Computed values

Task: estimate the DFT-r2SCAN result for P4 Ru6 Sc1 (P6̄m2, No. 187).
Answer: bulk modulus K 255 GPa

Q: What does rVV10 give for Cd1 Mn1 Si1 (P4/nmm, No. 129) (in the unit cell of MgMnSi)?
A: The net magnetization is 0.55 μB per atom.

Task: estimate the DFT-r2SCAN result for Cu3Au-type Ni₃In.
Answer: second-order elastic constant C11 232 GPa, second-order elastic constant C12 143 GPa and second-order elastic constant C44 111 GPa

Task: estimate the DFT-r2SCAN result for Ga3 Ni2 Sc1 (P6/mmm, No. 191).
Answer: unscreened intraband plasma energy 4.84 eV, smallest principal Drude plasma energy ħω_p 4.70 eV, lowest bulk plasmon energy 15.41 eV, solar absorptance α_s (opaque) 45 %, daylight transmittance of a 10 nm film 27 % and width of the hyperbolic region 0.00 eV

Q: What does DFT-r2SCAN give for Al1 S4 Y5 (I4/m, No. 87)?
A: The (ρλ)_max (worst transport axis) is 26.6 ×10⁻¹⁶ Ω m².

Q: What does DFT-HSE06 give for O12 V1 Y6 (R3̄, No. 148)?
A: The D(E) averaged from about 0.4 eV below to about 0.4 eV above E_F is 0.179 states/eV per atom, the spin polarization P close to the Fermi level is -90.15 % and the largest local magnetic moment (spin contribution) is 0.171 μ_B.

Task: estimate the DFT-r2SCAN result for K1 Nb1 S2 (R3m, No. 160).
Answer: ε_elec from r2SCAN 10.46

Q: What does DFT-r2SCAN give for Ni3 Y5 (Cmcm, No. 63) (remark: the magnetic order is undecided)?
A: The net magnetization is 0.12 μB per atom.

Q: What does DFT-r2SCAN give for Pt3 Sc2 Sr1 (P4/mmm, No. 123)?
A: The R(450 nm) is 42 %, the R(550 nm) is 55 %, the R(633 nm) is 63 % and the R(650 nm) is 63 %.

Task: estimate the r2SCAN+rVV10 result for O2 S2 Sb3 (C2/m, No. 12).
Answer: CIELAB lightness L* 63, CIELAB a* (+ red, − green) 1, CIELAB yellow-blue coordinate b* -11 and colour coordinate C* (CIELAB) 11

Q: What does r2SCAN+rVV10 with HSE06 band edges give for erbium at the bismuth position in Bi2 O10 Te2 W1 (C2/c, No. 15) (at the allowed chemical potentials that minimize its formation energy)?
A: The ΔE_f(q = +2) with the Fermi energy at the VBM is 0.19 eV, the ΔE_f(q = +1) with the Fermi energy at the VBM is 0.02 eV and the ΔE_f(q = 0) with the Fermi energy at the VBM is 0.33 eV.

Q: What does DFT-r2SCAN give for V3GeN (Cmcm) (no spin)?
A: The density is 6.78 g/cc, the atomisation energy per atom is 5.34 eV atom⁻¹ and the DOS(E_F) is 0.737 per eV per atom.